[DFT (r2SCAN)] Cr1 Ir1 Pt2 (space group P4mm): Cr 3d orbital occupancy per atom = 4.9, band center ε_3d − EF of occupied Cr states = -2.24 eV, Ir 5d orbital occupancy per atom = 7.9, band center ε_5d − EF of occupied Ir states = -3.33 eV, Pt 5d orbital occupancy per atom = 8.9, band center ε_5d − EF of occupied Pt states = -3.59 eV
[DFT (r2SCAN)] In3 La1 Sc5 (space group P-62m): La 5d orbital occupancy per atom = 2.7, band center ε_5d − EF of occupied La states = -1.42 eV, La 4f orbital occupancy per atom = 0.1, band center ε_4f − EF of occupied La states = -0.86 eV, Sc 3d orbital occupancy per atom = 1.7, band center ε_3d − EF of occupied Sc states = -1.21 eV
[DFT (r2SCAN)] Ge1 N1 Y3 (space group Cmcm): Y 4d orbital occupancy per atom = 1.9, band center ε_4d − EF of occupied Y states = -2.17 eV, Ge 4s orbital occupancy per atom = 1.4, band center ε_4s − EF of occupied Ge states = -8.48 eV, Ge 4p orbital occupancy per atom = 3.2, band center ε_4p − EF of occupied Ge states = -2.22 eV
[DFT (r2SCAN)] Au1 La6 Zn2 (space group Fmmm): La 5d orbital occupancy per atom = 2.4, band center ε_5d − EF of occupied La states = -1.30 eV, La 4f orbital occupancy per atom = 0.1, band center ε_4f − EF of occupied La states = -0.95 eV, Au 5d orbital occupancy per atom = 9.5, band center ε_5d − EF of occupied Au states = -4.87 eV
[r2SCAN+rVV10] As3 Ba2 Zn2 (space group C2/m): As 4p orbital occupancy per atom = 4.7, VBM-referenced center of mass of the occupied As 4p partial DOS = -2.50 eV
[DFT (r2SCAN)] Fe1 Mn1 Sb1 (space group Pnma): Sb 5p orbital occupancy per atom = 4.0, band center ε_5p − EF of occupied Sb states = -3.85 eV
[DFT (r2SCAN)] Fe1 Ga1 Ir1 V1 (space group F-43m): V 3d orbital occupancy per atom = 3.8, band center ε_3d − EF of occupied V states = -2.57 eV, Fe 3d orbital occupancy per atom = 6.8, band center ε_3d − EF of occupied Fe states = -2.32 eV, Ir 5d orbital occupancy per atom = 8.0, band center ε_5d − EF of occupied Ir states = -3.77 eV
[r2SCAN+U] Ba1 Cr1 F5 (space group P212121): Ba 5p orbital occupancy per atom = 6.0, VBM-referenced center of mass of the occupied Ba 5p partial DOS = -10.27 eV, Cr 3d orbital occupancy per atom = 3.9, VBM-referenced center of mass of the occupied Cr 3d partial DOS = -1.98 eV, F 2p orbital occupancy per atom = 5.7, VBM-referenced center of mass of the occupied F 2p partial DOS = -3.45 eV
[DFT (r2SCAN)] Ca1 Co2 Si3 (space group Cmcm): Co 3d orbital occupancy per atom = 8.1, band center ε_3d − EF of occupied Co states = -2.32 eV, Si 3p orbital occupancy per atom = 3.1, band center ε_3p − EF of occupied Si states = -4.52 eV
[r2SCAN+rVV10] Br8 Ca2 Cd1 Sr1 (space group P2/m): Cd 4d orbital occupancy per atom = 10, VBM-referenced center of mass of the occupied Cd 4d partial DOS = -7.00 eV, Br 4p orbital occupancy per atom = 5.7, VBM-referenced center of mass of the occupied Br 4p partial DOS = -1.19 eV
[DFT (r2SCAN)] Ag5 Ca4 Y1 (space group P4/mmm): Y 4d orbital occupancy per atom = 2.3, band center ε_4d − EF of occupied Y states = -1.88 eV, Ag 4d orbital occupancy per atom = 9.9, band center ε_4d − EF of occupied Ag states = -5.09 eV
[DFT (r2SCAN)] O8 P2 Sr3 (space group P21/c): P 3p orbital occupancy per atom = 1.0, VBM-referenced center of mass of the occupied P 3p partial DOS = -4.43 eV, O 2p orbital occupancy per atom = 5.1, VBM-referenced center of mass of the occupied O 2p partial DOS = -2.14 eV
[r2SCAN+rVV10] As2 Bi3 Te1 Y6 (space group C2/m): Y 4d orbital occupancy per atom = 2.0, Bi 6s orbital occupancy per atom = 1.6, band center ε_6s − EF of occupied Bi states = -11.08 eV, Bi 6p orbital occupancy per atom = 3.9, band center ε_6p − EF of occupied Bi states = -2.50 eV, As 4s orbital occupancy per atom = 1.5
[DFT (r2SCAN)] Cl5 H3 Ir1 K2 N1 (space group Pnma): K 3p orbital occupancy per atom = 6.0, VBM-referenced center of mass of the occupied K 3p partial DOS = -12.96 eV, Ir 5d orbital occupancy per atom = 7.4, VBM-referenced center of mass of the occupied Ir 5d partial DOS = -1.98 eV, N 2p orbital occupancy per atom = 4.2, VBM-referenced center of mass of the occupied N 2p partial DOS = -7.29 eV
[DFT (r2SCAN)] TiVRh2 (space group Amm2): Ti 3d orbital occupancy per atom = 2.8, band center ε_3d − EF of occupied Ti states = -2.47 eV, V 3d orbital occupancy per atom = 3.8, band center ε_3d − EF of occupied V states = -2.07 eV, Rh 4d orbital occupancy per atom = 8.3, band center ε_4d − EF of occupied Rh states = -3.25 eV
[r2SCAN+rVV10] Ag2 Te3 Zr1 (space group P21/m): Ag 4d orbital occupancy per atom = 9.8, VBM-referenced center of mass of the occupied Ag 4d partial DOS = -4.99 eV, Zr 4d orbital occupancy per atom = 3.0, VBM-referenced center of mass of the occupied Zr 4d partial DOS = -2.81 eV, Te 5s orbital occupancy per atom = 1.8, VBM-referenced center of mass of the occupied Te 5s partial DOS = -11.39 eV
[DFT (r2SCAN)] Al1 Au4 Ba2 Ge3 (space group P-4m2): Ge 4s orbital occupancy per atom = 1.7, band center ε_4s − EF of occupied Ge states = -8.37 eV, Ge 4p orbital occupancy per atom = 3.2, band center ε_4p − EF of occupied Ge states = -2.96 eV
[DFT (r2SCAN)] Cs3 Lu1 O8 V2 (space group P21/m): Cs 5p orbital occupancy per atom = 5.9, VBM-referenced center of mass of the occupied Cs 5p partial DOS = -6.39 eV, Lu 5d orbital occupancy per atom = 1.2, VBM-referenced center of mass of the occupied Lu 5d partial DOS = -2.44 eV, Lu 4f orbital occupancy per atom = 14, VBM-referenced center of mass of the occupied Lu 4f partial DOS = -1.50 eV
[r2SCAN+U+rVV10] Cl6 Cu1 Os1 (space group C2/m): Cu 3d orbital occupancy per atom = 9.3, VBM-referenced center of mass of the occupied Cu 3d partial DOS = -4.53 eV, Os 5d orbital occupancy per atom = 6.1, VBM-referenced center of mass of the occupied Os 5d partial DOS = -3.10 eV, Cl 3p orbital occupancy per atom = 5.3, VBM-referenced center of mass of the occupied Cl 3p partial DOS = -3.27 eV
[r2SCAN+rVV10] Ag2 Br6 I1 Rb1 (space group P1): Br 4p orbital occupancy per atom = 5.4, VBM-referenced center of mass of the occupied Br 4p partial DOS = -2.17 eV
[DFT (r2SCAN)] ordered Mg0.25Cd0.25Zn0.5S (space group I-42m): Cd 4d orbital occupancy per atom = 10, VBM-referenced center of mass of the occupied Cd 4d partial DOS = -7.45 eV, Zn 3d orbital occupancy per atom = 10, VBM-referenced center of mass of the occupied Zn 3d partial DOS = -5.82 eV, S 3p orbital occupancy per atom = 5.3, VBM-referenced center of mass of the occupied S 3p partial DOS = -2.06 eV
[r2SCAN+rVV10] C6H12CaO12S2 (space group P-1): S 3p orbital occupancy per atom = 1.5, VBM-referenced center of mass of the occupied S 3p partial DOS = -7.17 eV
[DFT (r2SCAN)] Cu2 Ni1 Pd9 (space group P4/mmm): Ni 3d orbital occupancy per atom = 8.7, Pd 4d orbital occupancy per atom = 9.3, Cu 3d orbital occupancy per atom = 9.8
[r2SCAN+rVV10] As5 Ba8 F1 (space group I-4): F 2p orbital occupancy per atom = 5.8, VBM-referenced center of mass of the occupied F 2p partial DOS = -5.02 eV